Calculated properties

r2SCAN+rVV10 gives Ge36As20Te19Se25 glass (remark: a learned potential made the glass) a high-frequency relative permittivity (ε∞) of 12.7 and a static relative permittivity of 18.9. r2SCAN+rVV10 predicts that amorphous Ge26Se69Te5 (remark: a learned potential made the glass) has a high-frequency relative permittivity (ε∞) of 6.37 and a static relative permittivity of 8.23. r2SCAN+rVV10 predicts that Ge25Si22Se53 glass (remark: a learned potential made the glass) has a high-frequency relative permittivity (ε∞) of 8.02 and a static relative permittivity of 13.2. r2SCAN+rVV10 gives (SiO2)0.788(Al2O3)0.079(Y2O3)0.079(B2O3)0.055 glass (remark: a learned potential made the glass) a high-frequency relative permittivity (ε∞) of 2.40 and a static relative permittivity of 5.82. r2SCAN+rVV10 predicts that amorphous Zn57Si22Sn21 oxide (remark: a learned potential made the glass) has a high-frequency relative permittivity (ε∞) of 3.59 and a static relative permittivity of 11.3. r2SCAN+rVV10 predicts that amorphous Si55H45 at 2.042 g/cm³ (remark: a learned potential made the glass) has a high-frequency relative permittivity (ε∞) of 9.95 and a static relative permittivity of 12.3. r2SCAN+rVV10 predicts that amorphous Si29Te39S32 (remark: a learned potential made the glass) has a high-frequency relative permittivity (ε∞) of 6.16 and a static relative permittivity of 8.06. r2SCAN+rVV10 predicts that amorphous In88W12 oxide (remark: a learned potential made the glass) has a high-frequency relative permittivity (ε∞) of 4.43 and a static relative permittivity of 17.5. r2SCAN+rVV10 predicts that (SiO2)0.639(TiO2)0.314(Nb2O5)0.047 glass (remark: a learned potential made the glass) has a high-frequency relative permittivity (ε∞) of 2.92 and a static relative permittivity of 6.91. r2SCAN+rVV10 gives Si0.42Al0.23Ba0.23Sr0.12O0.705N0.554 glass (remark: a learned potential made the glass) a high-frequency relative permittivity (ε∞) of 3.42 and a static relative permittivity of 11.9. r2SCAN+rVV10 gives (Ta2O5)0.802(HfO2)0.198 glass (remark: a learned potential made the glass) a high-frequency relative permittivity (ε∞) of 4.22 and a static relative permittivity of 18.6. r2SCAN+rVV10 predicts that Sb43S57 glass (remark: a learned potential made the glass) has a high-frequency relative permittivity (ε∞) of 8.80 and a static relative permittivity of 21.0. r2SCAN+rVV10 gives (HfO2)0.5(ZrO2)0.364(Al2O3)0.091(Ta2O5)0.045 glass (remark: a learned potential made the glass) a high-frequency relative permittivity (ε∞) of 4.29 and a static relative permittivity of 19.8. r2SCAN+rVV10 gives (Al2O3)0.639(SiO2)0.279(SrO)0.082 glass (remark: a learned potential made the glass) a high-frequency relative permittivity (ε∞) of 2.68 and a static relative permittivity of 7.55. r2SCAN+rVV10 predicts that (B2O3)0.342(SiO2)0.658 glass (remark: a learned potential made the glass) has a high-frequency relative permittivity (ε∞) of 2.14 and a static relative permittivity of 3.65. r2SCAN+rVV10 gives (SiO2)0.87(Y2O3)0.13 glass (remark: a learned potential made the glass) a high-frequency relative permittivity (ε∞) of 2.52 and a static relative permittivity of 6.33. r2SCAN+rVV10 predicts that amorphous Ta69Zr31 oxide (remark: a learned potential made the glass) has a high-frequency relative permittivity (ε∞) of 4.43 and a static relative permittivity of 20.4. r2SCAN+rVV10 gives Al0.7B0.25Zr0.05O1.053N0.315 glass (remark: a learned potential made the glass) a high-frequency relative permittivity (ε∞) of 3.17 and a static relative permittivity of 8.63. r2SCAN+rVV10 gives Si0.94La0.06O1.09N0.587 glass (remark: a learned potential made the glass) a high-frequency relative permittivity (ε∞) of 2.87 and a static relative permittivity of 6.37. r2SCAN+rVV10 gives (Nb2O5)0.729(Ta2O5)0.14(TiO2)0.131 glass (remark: a learned potential made the glass) a high-frequency relative permittivity (ε∞) of 4.55 and a static relative permittivity of 26.0. r2SCAN+rVV10 gives (SiO2)0.667(B2O3)0.2(K2O)0.133 glass (remark: a learned potential made the glass) a high-frequency relative permittivity (ε∞) of 2.20 and a static relative permittivity of 5.10. r2SCAN+rVV10 gives (TiO2)0.773(La2O3)0.227 glass (remark: a learned potential made the glass) a high-frequency relative permittivity (ε∞) of 4.77 and a static relative permittivity of 28.3. r2SCAN+rVV10 gives Si0.81B0.19O0.762N0.762 glass (remark: a learned potential made the glass; the cells have voids) a high-frequency relative permittivity (ε∞) of 2.95 and a static relative permittivity of 5.53. r2SCAN+rVV10 gives amorphous Si79Al11B10 oxide (remark: a learned potential made the glass; the cells have voids) a high-frequency relative permittivity (ε∞) of 2.20 and a static relative permittivity of 4.09. r2SCAN+rVV10 gives amorphous Hf51Zr40Sr9 oxide (remark: a learned potential made the glass) a high-frequency relative permittivity (ε∞) of 4.28 and a static relative permittivity of 20.3. r2SCAN+rVV10 predicts that Al0.38Si0.31B0.16Mg0.15O0.962N0.412 glass (remark: a learned potential made the glass) has a high-frequency relative permittivity (ε∞) of 2.91 and a static relative permittivity of 7.52. r2SCAN+rVV10 predicts that (In2O3)0.456(HfO2)0.4(Al2O3)0.144 glass (remark: a learned potential made the glass) has a high-frequency relative permittivity (ε∞) of 4.02 and a static relative permittivity of 15.5. r2SCAN+rVV10 predicts that (In2O3)0.368(Ga2O3)0.342(ZnO)0.291 glass (remark: a learned potential made the glass) has a high-frequency relative permittivity (ε∞) of 4.13 and a static relative permittivity of 14.7. r2SCAN+rVV10 gives (HfO2)0.626(La2O3)0.227(TiO2)0.147 glass (remark: a learned potential made the glass) a high-frequency relative permittivity (ε∞) of 4.31 and a static relative permittivity of 22.8. r2SCAN+rVV10 gives (HfO2)0.533(Y2O3)0.212(TiO2)0.255 glass (remark: a learned potential made the glass) a high-frequency relative permittivity (ε∞) of 4.44 and a static relative permittivity of 21.8. r2SCAN+rVV10 predicts that (ZnO)0.469(SnO2)0.413(In2O3)0.117 glass (remark: a learned potential made the glass) has a high-frequency relative permittivity (ε∞) of 4.35 and a static relative permittivity of 15.3.